DFT results

formula, symmetry, theory, result
MnLa₂BaTe₅, "I4/mcm, #140", GGA-PBE, volume of the unit cell 1211 Å³; number of formula units Z 4
In₅CoLa, "P4/mmm, #123", AM05, cell volume V 159.2 Å³; number of atoms in the cell 7